We ran LDA on YCu2Si2 (#139) and found that its E_form is -0.67 eV/atom.

When the Hf_Mg defect in magnesium orthosilicate (#227) (1 out of 8) is calculated with r2SCAN+D3(BJ)-ATM, the substitution energy is 3.43 eV.

We ran r2SCAN+rVV10 on Y7C3OI6 (#51) and found that its E_form is -1.49 eV/atom.

When SrPtF5 (#15) is calculated with HSE06, the computed band-gap energy (incl. SOC) is 0.00 eV.

When chalcopyrite CuBSe2 (I-42d) (+1% biaxial strain in the (001) plane) is calculated with rVV10, the E(ε) − E(0) is 1.286 meV/atom and the average in-plane stress (tensile positive) is 1.166 GPa.

When PtHfIrO6 (P312) is calculated with r2SCAN, the mass density is 10.92 g/cm³, the E_compound − E_competing phases is 193 meV/atom, the atomisation energy per atom is 5.62 eV/atom and the D(EF) is 0.08 per eV per atom.

We ran HISS on a (110)-oriented surface of TiTaMo2 (#99) (film 8.9 angstroms in thickness) and found that its computed band gap Eg is 0.00 eV.

We ran CCSD(T) embedded in RPA+ on interstitial vanadium diffusion in 3C-silicon carbide (neutral charge state, unpaired electrons: 5) (remark: In r2SCAN, at the highest saddle, a mostly filled level lies 0.13 eV above the host's conduction edge, so with that method's gap the defect may not hold this charge there; If the spin changes on the way, to 3 unpaired electrons, the barrier in r2SCAN could be as low as 2.88 eV; If the spin changes on the way, to 3 unpaired electrons, the barrier in HSE06 could be as low as 2.90 eV; If the spin changes on the way, to 1 unpaired electrons, the barrier in r2SCAN in the smaller cell could be as low as 3.09 eV; this method missed its lab check) and found that its migration energy barrier for 3D percolation is 3.93 eV.

We ran r2SCAN on In2Y6Ga3Si (#107) and found that its lowest zone-centre optic mode frequency (negative when imaginary) is 59.59 1/cm.

When Sc2RuNi (#225) is calculated with TPSS, the DOS within ~0.2 eV of EF is 0.437 states/eV per atom and the mean Fermi speed is 4.329 10⁵ m/s.

When the N_P defect in BaGe2P2 (#105) (at the chemical potential limit most favorable to the defect) is calculated with r2SCAN with HSE06 band edges, the formation energy E_f of the defect with charge 0 for a Fermi level at the top of the valence band is 1.52 eV.

When C18H20Cl6N2Si2 (#2) is calculated with HSE06, the computed Eg^dir is 4.14 eV and the computed band-gap energy (incl. SOC) is 4.12 eV.

When the SiO2(101) [I-42d]/SnNb2O6(001) interface is calculated with r2SCAN+rVV10, the minimum distance across the interface d_min is 1.63 angstrom.

When PuAmO3 (#62) is calculated with r2SCAN, the absolute value of the spin moment μS at the Pu site (SOC included) is 3.76 μB, the absolute value of the spin moment μS at the Am site (SOC included) is 5.63 μB and the net spin magnetic moment including spin–orbit interaction is 10.69 μB per formula unit.

We ran r2SCAN on Na2MgMn2P2F2 (#64) and found that its maximum local magnetic moment is 3.69 μB, its volume magnetization μ0M is 0.00 T and its min(E_non-FM) − EFM is -582 meV per magnetic atom.

We ran r2SCAN+rVV10 on RbBeTiTe3 (P21/m) and found that its V/N is 30.2 Å^3/atom.